Computed values

Task: estimate the PET-MAD-S 1.6 (machine-learned potential) result for Ga₇PAs₄Sb₂ in R3m.
Answer: unit cell volume (hexagonal axes) 1013 Å³, number of formula units Z 3 and volume per atom 24.12 Å³

Q: What does MEAM (force field) give for Fe₂CoNi in Pmma?
A: The unit cell volume is 183.9 Å³ and the number of formula units Z is 4.

Task: estimate the SevenNet-l3i5+D3(BJ) (machine-learned potential) result for Na₂H₂OS in Pm (remark: doubtful: it relaxed to a cell whose proportions differ from the given one's by over 8%).
Answer: unit cell volume 80.48 Å³, number of formula units Z 1 and volume per atom 13.41 Å³

Task: estimate the rev-vdW-DF2 result for Nb2WMo3S6Se6 in P-62m.
Answer: unit cell volume 351.7 Å³ and number of atoms in the cell 18

Task: estimate the GGA-PBEsol result for Mg₃HgSeTe₃ in R3m.
Answer: unit cell volume (hexagonal axes) 765.7 Å³ and number of atoms in the cell 24

Task: estimate the OFR2 result for La2PtAu in R-3m.
Answer: unit cell volume (hexagonal axes) 331.8 Å³, number of atoms in the cell 12 and volume per atom 27.65 Å³

Task: estimate the GGA-PBEsol result for Zn4SeS3 in P-43m.
Answer: unit cell volume 159.6 Å³, number of formula units Z 1 and volume per atom 19.94 Å³

Task: estimate the revTPSS result for Rb₂SrMgSb₂ in P4̄m2.
Answer: unit cell volume (6 atoms) 239.4 Å³

Task: estimate the r²SCAN result for CaEuSi4 in P-3m1.
Answer: unit cell volume (6 atoms) 128.4 Å³

Task: estimate the rigid-ion Morse (force field) result for high-temperature clinoenstatite (MgSiO3) in C2/c.
Answer: unit cell volume 441.7 Å³, number of atoms in the cell 40 and volume per atom 11.04 Å³

Q: What does r2SCAN+rVV10 give for Cs₂CuO₃ in P1̄?
A: The unit cell volume (12 atoms) is 277.1 Å³.

Task: estimate the HSE result for LiZnGaO₃ in P2₁.
Answer: unit cell volume 134.8 Å³, number of formula units Z 2 and volume per atom 11.23 Å³

Q: What does MACE-MPA-0 (machine-learned potential) give for NbVAu₁₀ in C2/m (remark: not the ground state)?
A: The unit cell volume is 428.6 Å³ and the number of atoms in the cell is 24.

Q: What does PET-MAD-S 1.6 (machine-learned potential) give for BaZn2Al5 in Immm?
A: The unit cell volume (Z = 2) is 317.6 Å³.

Task: estimate the PET-OMat-S (machine-learned potential) result for MgGeSi2N4 in I-4.
Answer: unit cell volume (16 atoms) 186.5 Å³

Q: What does r2SCAN+rVV10 give for RbSrBeBr5 in C2/c?
A: The unit cell volume is 1103 Å³ and the number of atoms in the cell is 32.